Calculated properties

DFT (r2SCAN) predicts that Al7NAs6 in R3m has a unit cell volume (hexagonal axes, 42 atoms) of 881.1 Å³.
r2SCAN+U predicts that CuO4V2 in C2/c has a cell volume (28 atoms) of 296.2 Å³.
DFT (r2SCAN) predicts that AcLiO5Pu in C2/c has a unit-cell volume (Z = 4) of 495.7 Å³.
DFT (PBEsol) predicts that Cs2Ag2SeTe in P-6m2 has a unit-cell volume (6 atoms) of 201.8 Å³.
DFT (r2SCAN) predicts that Mg2ScTa2 in I4/mmm has a unit cell volume of 200.5 Å³ and a number of formula units Z of 2.
DFT (r2SCAN) gives bixbyite yttrium oxide a cell volume (80 atoms) of 1195 Å³ and a volume per atom of 14.94 Å³.
DFT (PBEsol) predicts that Al2As5In2Sb in R3m has a conventional cell volume (hexagonal axes) of 808.3 Å³, a number of formula units Z of 3 and a volume per atom of 26.94 Å³.
GFN1-xTB (tight binding) gives Ge3SiSn2 in Imm2 a unit cell volume (Z = 2) of 316.1 Å³ and a volume per atom of 26.34 Å³.
DFT (r2SCAN) predicts that yttrium niobate (YNbO4) in I4_1/amd has a cell volume of 349.7 Å³, a number of formula units Z of 4 and a volume per atom of 14.57 Å³.
DFT (PBEsol) gives ferroelectric lithium niobate in R3c a volume of the unit cell (hexagonal axes) of 318.0 Å³ and a number of atoms in the cell of 30.
DFT (PBEsol) predicts that Ti3Se in Cmcm has a cell volume V (16 atoms) of 252.9 Å³.
DFT (PBE) predicts that NbSc2Se6Ta in R3 has a cell volume (hexagonal axes) of 677.6 Å³ and a number of atoms in the cell of 30.
hybrid DFT (HSE06) predicts that GePtSnTi6 in P-6 has a unit cell volume (Z = 1) of 153.8 Å³.
PET-MAD-S 1.6+D3(BJ) (machine-learned potential) gives aluminum selenide (Al2Se3) in P3m1 a unit cell volume of 113.8 Å³, a number of atoms in the cell of 5 and a volume per atom of 22.76 Å³.
PBE+D3(BJ) predicts that SiSe2 in I-42d has a conventional cell volume of 299.4 Å³ and a number of formula units Z of 4.
DFT (r2SCAN) gives Fe2TaZr in P4/mmm a unit-cell volume of 61.18 Å³ and a number of formula units Z of 1.
DFT (PBEsol) predicts that Ge2Hf2O10Ti in R3m has a volume of the unit cell (hexagonal axes) of 437.3 Å³, a number of formula units Z of 3 and a volume per atom of 9.719 Å³.
DFT (r2SCAN) predicts that Pd12Sn3Si in P4/mmm has a volume of the unit cell of 249.0 Å³ and a number of atoms in the cell of 16.
DFT (r2SCAN) predicts that Si2N2O in Cmc21 has a unit-cell volume (20 atoms) of 237.4 Å³ and a volume per atom of 11.87 Å³.
DFT (r2SCAN) predicts that KNaBe2F6 in C2/m has a unit cell volume (40 atoms) of 541.6 Å³ and a volume per atom of 13.54 Å³.
DFT (r2SCAN) gives Ce3Co8P6 in Cmmm a volume of the unit cell (34 atoms) of 477.7 Å³.
DFT (r2SCAN) predicts that F4LaO2Ta in P6_3/m has a volume of the unit cell (Z = 6) of 695.0 Å³.
r2SCAN+rVV10 gives Mo2SSeTe2 in Pm a conventional cell volume (6 atoms) of 137.1 Å³.
r2SCAN+U+rVV10 predicts that Fe3(SO4)4·14H2O in P-1 has a unit cell volume (65 atoms) of 585.0 Å³ and a volume per atom of 9.000 Å³.
PET-OMat-S (machine-learned potential) gives HfNb3O8 in C2/m a cell volume V (Z = 2) of 299.0 Å³.
Stillinger-Weber (force field) gives Zn5S2SeTe2 in Cm a conventional cell volume of 477.7 Å³, a number of formula units Z of 2 and a volume per atom of 23.89 Å³.
DFT (PBEsol) gives CoCs2CuF6 in Fm-3m a unit cell volume of 586.5 Å³, a number of atoms in the cell of 40 and a volume per atom of 14.66 Å³.
DFT (PBEsol) predicts that MoSi4Ti in F222 has a unit cell volume of 324.5 Å³ and a number of atoms in the cell of 24.
PET-OMAD-S (machine-learned potential) predicts that V5Ru in Cmmm has a unit-cell volume of 154.8 Å³, a number of formula units Z of 2 and a volume per atom of 12.90 Å³.
DFT (r2SCAN) gives LiO6SnWY in P2_1 a cell volume of 260.2 Å³ and a number of formula units Z of 2.
PBE+D3(BJ) gives KAgGeS3 in P21 a unit cell volume of 292.1 Å³, a number of atoms in the cell of 12 and a volume per atom of 24.34 Å³.
DFT (r2SCAN) gives CdTe in Pmmn a conventional cell volume of 458.4 Å³ and a number of formula units Z of 6.